According to PBE+D3(BJ), trigonal LiRu$_{3}$S$_{6}$ in P$\bar{3}$m1 (remark: another spin order may be lower) has a net moment per formula unit of 0.75 μB.
According to r²SCAN, orthorhombic K$_{2}$Co$_{3}$S$_{4}$ in Fddd has a net magnetic moment of 0.00 μB/formula unit.
According to r²SCAN, Ru2GaAlSi in I4mm has a total spin moment of 0.00 μB per formula unit.
According to r²SCAN, hexagonal Zr$_{3}$Ti$_{2}$Ir$_{3}$ in P6$_{3}$/mcm (remark: the magnetic order is undecided) has a net moment per formula unit of 0.00 μB.
At the PBEsol level, rhombohedral NaFePb$_{2}$O$_{6}$ in R3 (remark: another spin order may be lower) shows a net magnetic moment of 1.52 μB per formula unit.
According to rev-vdW-DF2, V2Mo2S4Te3Se in Pm (remark: another spin order may be lower) has a total magnetic moment of 1.45 μB/formula unit.
According to r²SCAN, orthorhombic Eu$_{2}$SeTe in Pmmn (remark: another spin order may be lower) has a net magnetic moment of 14.00 μB/formula unit.
According to r²SCAN, orthorhombic ZrTiCo in Imma (remark: the magnetic order is undecided) has a total magnetic moment per formula unit of 0.00 μB.